| crystal | symmetry | method | result |
|---|---|---|---|
| KMoCl6 | C2/c | r2SCAN+U+rVV10 | splitting between the top valence band and the next same-spin band 0.36 eV |
| C10H18MnN2O8 | P21/c, no. 14 | r2SCAN+rVV10 | splitting between the top valence band and the next same-spin band 0.00 eV |
| Fe1 K1 P2 S7 | C2, no. 5 | r²SCAN | splitting between the top valence band and the next same-spin band 0.09 eV |
| Cl6 Mg1 Rb1 Ru1 | P312, no. 149 | r2SCAN+rVV10 | splitting between the top valence band and the next same-spin band 0.00 eV |
| Fr1 I3 Ni1 | P63/mmc, no. 194 | r2SCAN+U+rVV10 | splitting between the top valence band and the next same-spin band 0.04 eV |
| Ba1 Mn1 Se4 Sr2 | Cmcm, no. 63 | r2SCAN+rVV10 | splitting between the top valence band and the next same-spin band 0.07 eV |
| Ba1 Cl8 H2 Mn1 | C2/m, no. 12 | r2SCAN+U+rVV10 | splitting between the top valence band and the next same-spin band 0.16 eV |
| Mo2 O6 W1 | P42/mnm, no. 136 | r2SCAN+U | splitting between the top valence band and the next same-spin band 0.00 eV |
| NaFeIn2F6 | Fm-3m | r2SCAN+U | splitting between the top valence band and the next same-spin band 0.00 eV |
| Co1 Cs3 F8 K3 | C2/m, no. 12 | r2SCAN+U | splitting between the top valence band and the next same-spin band 0.03 eV; magnitude of the VBM offset between spin channels 0.93 eV |
| Mg1 Np1 S5 Sr2 | Cmc21, no. 36 | r²SCAN | splitting between the top valence band and the next same-spin band 0.00 eV |
| TlCoF4 | C2/c | r2SCAN+U | splitting between the top valence band and the next same-spin band 0.72 eV |
| Ca3 Mn2 O8 | R-3m, no. 166 | r2SCAN+U | splitting between the top valence band and the next same-spin band 0.01 eV |
| Pr2Mn2O3Se2 | I4/mmm | r²SCAN | splitting between the top valence band and the next same-spin band 0.74 eV |
| Cl6 Li1 Tc1 Tl1 | P-31c, no. 163 | r2SCAN+rVV10 | splitting between the top valence band and the next same-spin band 0.00 eV |
| vanadium(III) oxyfluoride | P21/c, no. 14 | r2SCAN+U | splitting between the top valence band and the next same-spin band 0.00 eV |
| Br2 Cl4 Re1 Tl2 | I4/mmm, no. 139 | r2SCAN+rVV10 | splitting between the top valence band and the next same-spin band 0.04 eV |
| F2 Mg1 Mn1 O8 P2 V1 | P1, no. 1 | r2SCAN+U | splitting between the top valence band and the next same-spin band 0.83 eV |
| Mo4 Ni4 O19 | P1, no. 1 | r2SCAN+U | splitting between the top valence band and the next same-spin band 0.10 eV |
| NaGaPaCl6 | P-31c | r2SCAN+rVV10 | splitting between the top valence band and the next same-spin band 0.00 eV; magnitude of the VBM offset between spin channels 1.59 eV |
| Ba2 H6 Mn1 O6 | P21/c, no. 14 | r2SCAN+U | splitting between the top valence band and the next same-spin band 0.61 eV |
| Mn1 O6 Sr2 Ta1 | I4/mmm, no. 139 | r2SCAN+U | splitting between the top valence band and the next same-spin band 1.64 eV |
| Ca1 Pa1 S6 Sc2 | R3, no. 146 | r²SCAN | splitting between the top valence band and the next same-spin band 1.89 eV; magnitude of the VBM offset between spin channels 1.88 eV |
| potassium hexafluoroiridate(IV) | P-3m1, no. 164 | r²SCAN | splitting between the top valence band and the next same-spin band 0.00 eV |
| Li4MnW3O12 | P2 | r2SCAN+U | splitting between the top valence band and the next same-spin band 0.44 eV |
| Cl3 Mo1 Se1 | C2/c, no. 15 | r2SCAN+U+rVV10 | splitting between the top valence band and the next same-spin band 0.00 eV |
| Ce1 I6 Li1 Rb2 | Fm-3m, no. 225 | r2SCAN+U | splitting between the top valence band and the next same-spin band 0.44 eV; magnitude of the VBM offset between spin channels 0.45 eV |
| Ba2TbWO6 | C2/m | r2SCAN+U | splitting between the top valence band and the next same-spin band 2.32 eV |
| Co3 F5 O1 | P21, no. 4 | r2SCAN+U | splitting between the top valence band and the next same-spin band 0.01 eV |
| Rb4Ce3BiS8 | R-3m | r2SCAN+rVV10 | splitting between the top valence band and the next same-spin band 0.00 eV; magnitude of the VBM offset between spin channels 0.03 eV |
| Cu1 O7 P2 Zn1 | P-1, no. 2 | r²SCAN | splitting between the top valence band and the next same-spin band 0.00 eV |
| Ag2 Fe1 O4 Sc1 | P-3m1, no. 164 | r2SCAN+U | splitting between the top valence band and the next same-spin band 0.00 eV |